La5Y2In4 (space group P2/m); DFT-r2SCAN; B0 44 GPa
EuYbSi4N7 (space group P6_3mc); DFT-r2SCAN; ε2^inter(0.5 eV) 0.10; ε2^inter(0.75 eV) 0.06; ε2^inter(1 eV) 0.26; ε2^inter(1.25 eV) 0.01; ε2^inter(1.5 eV) 0.11; ε2^inter(2 eV) 0.11
La5O2NS4 (space group C2/m), absolute temperature 600 K; DFT-r2SCAN; median group velocity of heat-carrying phonons along the direction of highest thermal conductivity 1.8 km/s; κ-weighted median phonon lifetime for transport along the most conductive direction 4.1 ps
GaSiAsSe (space group P-3m1); a thermal average over PBEsol's bands (fitted to HSE06's); hole transport effective mass m*σ from HSE06 bands 0.325 m_0
Ag2CuGeS4 (space group I-4), in the Ag2CuSiS4 lattice; DFT-PBEsol; electron-phonon resistivity at 300 K 80.3 uOhm cm
BaRh2Si9 (space group C2/c), V_Rh defect, 4e Wyckoff site, (x, y, z) = (0, 0.57, 0.25); r2SCAN with HSE06 band edges (remark: further charges may be stable); number of unpaired electrons (q = 0) 1; number of unpaired electrons (q = -1) 0.00
Na2La(CO3)(PO4) (space group P2_1/m); DFT-HSE06; calculated band gap Eg 6.03 eV
Sr4Ag3Au (space group Pmm2); DFT-r2SCAN; elastic constant C11 46.6 GPa; elastic constant C12 26.8 GPa; elastic constant C13 22.1 GPa; elastic constant C22 54.7 GPa; elastic constant C23 24.9 GPa; elastic constant C33 48.0 GPa